Task: estimate the r2SCAN+rVV10 result for C13H18ClNO2S in P-1, no. 2.
Answer: calculated minimum direct energy gap 4.30 eV

Task: estimate the r2SCAN result for Sc2OSe2 in C2/m, no. 12 (T = 600 K).
Answer: median group velocity vg of the heat carriers in the most thermally resistive direction 2.1 km s⁻¹ and median phonon lifetime (heat-carrying modes, minimum-κ direction) 8.9 ps

Q: What does LDA give for ScIn2AlN4 in Cmmm?
A: The G_VRH is 123.7 GPa, the isotropic Young's modulus in the Voigt–Reuss–Hill (VRH) scheme is 311.6 GPa, the Poisson's ratio (Hill) is 0.260, the longitudinal sound velocity vl (polycrystalline) is 7.520 km s⁻¹ and the aggregate shear-wave velocity VS is 4.284 km s⁻¹.

Q: What does r2SCAN give for AgGeF5 in C2/c, no. 15?
A: The effective electron mass at 7° to the c direction is 0.53 m_e, the conduction-band effective mass 7° off the bc-plane normal is 0.56 m_e and the electron effective mass along the b axis is 0.59 m_e.